crystal & symmetry & system & functional & energy of formation [eV/atom] & lab value \\
\hline
SrBe2P2 & I4/mmm & - & PBE & -0.73 & - \\
Gd$_{2}$Rh$_{6}$B & #225 & - & r2SCAN & -0.71 & - \\
BaSr$_{2}$B$_{2}$N$_{4}$ & #139 & - & r2SCAN+rVV10 & -1.23 & - \\
MnBr$_{2}$ (manganous bromide) & #137 & - & r2SCAN+U+rVV10 & -1.17 & MnBr2 (P-3m1): formation enthalpy = -92 kcal/mol, or -1.33 eV/atom (298 K, from Mn(s) and liquid Br2, evaluated from literature data) \\
Hg₃ScTh₆ & #186 & - & r2SCAN & -0.10 & - \\
U$_{4}$BN$_{3}$ & #166 & - & r2SCAN & -1.02 & - \\
Sr2LuTaO6 & P21/c & - & r2SCAN & -3.38 & - \\
NaInSe$_{2}$ & #166 & - & r2SCAN+rVV10 & -1.01 & - \\
EuYBrF4 & P4/nmm & - & r2SCAN & -3.92 & - \\
Ta$_{2}$RuPt & #139 & - & r2SCAN & -0.52 & - \\
Pt$_{2}$Te$_{3}$ & #59 & - & optB86b-vdW & -0.12 & - \\
Rb3(BF4)F2 & P-421m & - & r2SCAN & -2.91 & - \\
CaBeAsI & #164 & - & rev-vdW-DF2 & -0.99 & - \\
RbCrCl2 & P4/mmm & - & r2SCAN & -1.37 & - \\
Ru$_{3}$Rh$_{3}$Sn$_{2}$B & #189 & - & PBE & -0.07 & - \\
NaCu2Ge & R-3m & - & PBE & -0.03 & - \\
Lu2Os3Ir & P63/mmc & - & r2SCAN & -0.54 & - \\
defect chalcopyrite CdGa2Te4 & I-4 & - & PET-OMAD-S (machine-learned potential) & -0.32 & - \\
ZrVC$_{2}$ & #123 & - & LDA & -0.51 & - \\
LiTh$_{3}$AsO$_{5}$ & #166 & - & r2SCAN & -3.42 & - \\
CsGaTe$_{2}$ & #119 & - & r2SCAN & -0.81 & - \\
Hg2MgZnSe2Te2 & Pmm2 & 2 + 2 superlattice & PBE & -0.47 & - \\
TiO & Fm-3m & - & PBE & -2.27 & formation enthalpy = -519.7 kJ/mol (cubic, 298 K) \\
NaSb(PO$_{4}$)$_{2}$ & #148 & - & r2SCAN & -2.10 & - \\
Li2SiTeO6 & C2 & - & r2SCAN+rVV10 & -2.10 & - \\
BaRh$_{2}$P$_{2}$ & #139 & - & r2SCAN & -1.10 & - \\
Ni2SnP & Pnma & - & r2SCAN & -0.40 & - \\
fluorite-type PtSn2 & Fm-3m & - & MACE-MPA-0 (machine-learned potential) & -0.47 & - \\
CdOsF$_{6}$ & #148 & - & r2SCAN & -2.09 & - \\
TiCuAl$_{2}$ & #187 & - & r2SCAN & -0.26 & - \\
LiBeSi3N5 & P21 & - & HSE06 & -1.23 & - \\
CsTlF2 & P4mm & - & r2SCAN+rVV10 & -2.38 & - \\